DFT results

Ti4Bi2Sb5As [Amm2, orthorhombic] | r²SCAN | longest distance from Bi to its first shell of neighbours 3.001 Å
MnSO4 [Cmcm], +3% shear strain between [010] and [100] | r²SCAN | mean distance to the nearest neighbour 1.577 Å | shortest distance from O to its first shell of neighbours 1.457 Å | longest distance from O to its first shell of neighbours 1.498 Å
Ba4BiSbO [I4mm, tetragonal] | r2SCAN + spin-orbit coupling (remark: The undoped crystal's own electrons and holes change the coefficient by 10 μV/K or more up to 10¹⁹ per cm³ at 900 K, and the second set's often at heavier doping and lower temperature too. Those values hang on the gap, and on giving electrons and holes the same relaxation time. r2SCAN usually makes a gap too narrow. HSE06 gives these bands a gap of 0.70 eV) | undoped Seebeck coefficient (600 K) -24 μV/K | undoped Seebeck coefficient (900 K) -36 μV/K
Ho2NiAs2 [P63/mmc, hexagonal] | r²SCAN | electron phonon coupling lambda 0.24 | three lowest branches share of lambda 27 % | superconducting temperature without 4f moments 0.00 K | superconducting temperature anisotropic without 4f moments 0.00 K | Sommerfeld coefficient with phonon enhancement 3.0 mJ/(K² mol of formula units) | states of both spins at Fermi level 0.20 per eV per atom
RuIr7 [Fm-3m, cubic], (110) facet | r²SCAN | surface energy 3.1 J/m2
titanium tritelluride [P21/m, monoclinic], (10-2) facet | r2SCAN+rVV10 | work function 4.6 eV
K2Mg3S4 [P2/c, monoclinic] | r2SCAN+rVV10 | mean Bader basin volume (K) 22.4 Å³ | mean Bader basin volume (Mg) 6.2 Å³ | mean Bader basin volume (S) 39.8 Å³
NaVO2F2 [P21, monoclinic], antisite oxygen on the fluorine sublattice (O(F)), site 2a at 0.12 1.0 0.89 | r2SCAN with HSE06 band edges | zero phonon line (electron capture at charge 0) 2.28 eV | relaxation energy (electron capture at charge 0) 1.50 eV | mean phonon energy (electron capture at charge 0) 60 meV | lower bound on the Huang Rhys factor (electron capture at charge 0) 24.8 | classical barrier to nonradiative capture (electron capture at charge 0) 0.10 eV | emission peak if radiative (electron capture at charge 0) 0.79 eV
Rb2NaTlBr4 [P2/m, monoclinic] | r2SCAN+rVV10 | electron mass (along b) 0.47 m_e | electron mass (at 2° from c) 0.54 m_e | electron mass (at 2° from the normal to the bc plane) 1.5 m_e
tungsten diselenide [C2/m, monoclinic] | r2SCAN+rVV10 | states at Fermi level with spin-orbit coupling 0.13 per eV per atom
La2Ni3CuGe4 [P-4m2, tetragonal] | r²SCAN | electrons per atom (filled shells, Cu 3d) 9.7 | band centre from the Fermi level (filled shells, Cu 3d) -3.33 eV | electrons per atom (filled shells, Ge 4s) 1.4 | band centre from the Fermi level (filled shells, Ge 4s) -8.80 eV | electrons per atom (filled shells, Ge 4p) 3.0 | band centre from the Fermi level (filled shells, Ge 4p) -3.09 eV
GaOsO4 [I41md] | r²SCAN | density 8.57 g/cm³ | energy above competing phases 0 meV/atom | cohesive energy 5.18 eV/atom
La4ScMg3 [P4/mmm, tetragonal] | r²SCAN | states at the Fermi level 1.06 per eV per atom
CoFe3IrS13 [P21, monoclinic] | r²SCAN | density 4.89 g/cm³ | energy above competing phases 25 meV/atom | cohesive energy 3.97 eV/atom
Hf2ZrSnS8 [Pm], sheet, 2 layers | rev-vdW-DF2 | cleavage energy 0.3 J/m2
Zr2Be17 [R-3m, rhombohedral], p-type conduction | r2SCAN + spin-orbit coupling (remark: The undoped crystal's own electrons and holes change the coefficient by 10 μV/K or more up to 10²¹ per cm³ at 300 K, up to 10²¹ at 600 K and up to 10²¹ at 900 K, and the second set's often at heavier doping and lower temperature too. Those values hang on the overlap, and on giving electrons and holes the same relaxation time) | Seebeck coefficient at 900 K (doping 1e+18 per cm³) 5 μV/K | Seebeck coefficient at 900 K (doping 1e+19 per cm³) 5 μV/K | Seebeck coefficient at 900 K (doping 1e+20 per cm³) 5 μV/K | Seebeck coefficient at 900 K (doping 1e+21 per cm³) 6 μV/K
Ru2PtGa3, (010) surface slab, about 13 Å thick ({110} on the underlying cubic axes), with Fe for the outermost Ru | GGA-PBEsol | theoretical band gap 0.0 eV
dicalcium aluminate [Fmmm, orthorhombic], aluminum monovacancy (V(Al)), site 8g at 0.32 0 0 | r2SCAN with HSE06 band edges | unpaired electrons (charge -2) 1 | unpaired electrons (charge -3) 0.00
YInF6 [Fm-3m, cubic] | r2SCAN with HSE06 band edges (remark: only lower bounds) | n type limit below conduction band 1.34 eV
Mo3S4Se2 [Cm], +3% biaxial strain in the (001) plane | r2SCAN+D3(BJ) | volume 19 Å³/atom
Cu2CdGeS4 [I-42m], (001) surface | r2SCAN+rVV10 | surface energy 0.5 J/m2
BaPb2Ti2O7 [R32] | r2SCAN + spin-orbit coupling | valence spin splitting 0.00 meV | conduction spin splitting 48 meV
β-Si3N4 [P63/m], Al on Si's site next to Si on N's site | HSE06 | binding energy (positive if they attract) (Al_Si(0) + Si_N(+2) → Al_Si–Si_N(+2)) 2.75 eV | binding energy (positive if they attract) (Al_Si(-1) + Si_N(+1) → Al_Si–Si_N(0)) -0.04 eV | binding energy (positive if they attract) (Al_Si(-1) + Si_N(-1) → Al_Si–Si_N(-2)) -1.01 eV
AgVF6 [R-3, rhombohedral] | TM (remark: doubtful) | hole mass (harmonic mean over directions) 2.009 m_e